First-principles data

Calculations on rhombohedral ZnAu₂CuSc₄ (R3̄m) with r²SCAN yield a mean Bader atomic volume of scandium of 11.4 Å³, a mean Bader atomic volume of copper of 21.5 Å³, a mean Bader atomic volume of gold of 30.1 Å³ and a mean Bader atomic volume of zinc of 21.3 Å³.